DFT results

* Ni21Yb2B6 (space group Fm-3m): r²SCAN Yb 5d PDOS per atom integrated over occupied states 2.7, occupied Yb 5d band center relative to the Fermi level -3.42 eV, Yb 4f PDOS per atom integrated over occupied states 13.4, occupied Yb 4f band center relative to the Fermi level -1.35 eV, Ni 3d PDOS per atom integrated over occupied states 8.8, occupied Ni 3d band center relative to the Fermi level -2.07 eV
* tetragonal YSi2(101) on Bi2O3(10-1): r2SCAN+rVV10 with HSE06 band edges (remark: this method failed a lab check: a barrier's change between two metals on one substrate) φBp 2.56 eV
* MgGe2S2Se (space group Immm): r²SCAN electron effective mass 0.19 m_0
* TiMnO4 (space group I-4m2): r2SCAN+U me* (∥ ab) 0.23 m_0, electron m* (∥ c) 2.9 m_0